Formula & Space group & Functional & Result \\
\hline
AuBiO2 & #11 & r²SCAN & second-order elastic constant C11 128 GPa; second-order elastic constant C12 48.2 GPa; second-order elastic constant C13 37.3 GPa; second-order elastic constant C22 108 GPa; second-order elastic constant C23 44.0 GPa; second-order elastic constant C33 75.9 GPa \\
La0.5Y0.5LuO3/PbZr0.25Sn0.75O3 on PbZr0.25Sn0.75O3(001) & - & a dielectric-dependent hybrid+SOC & calculated Eg(La0.5Y0.5LuO3) 6.428 eV; calculated Eg(PbZr0.25Sn0.75O3) 3.789 eV \\
K2CN2 (potassium cyanamide) & #12 & optB86b-vdW & V/N 17.7 Å³ per atom \\
Al12Mn5Eu2 & #166 & r²SCAN & modulus of elasticity in shear 61.1 GPa; modulus of elasticity 147 GPa; Poisson's coefficient ν 0.20; crystallographic density Dx 4.67 g/cm3; bulk modulus −V(∂P/∂V) 81.2 GPa; Ranganathan–Ostoja-Starzewski anisotropy index 0.02 \\